According to r2SCAN+U shifted to the HSE06 gap, TaRhMnO6 [P42nm] has a refractive index at long wavelengths of 2.65, an electronic permittivity of 7.04, a refractive index at 589 nm of 2.93, a birefringence at long wavelengths of 0.109, a birefringence at 589 nm of 0.100 and an onset of direct absorption at 1 per μm of 2.43 eV.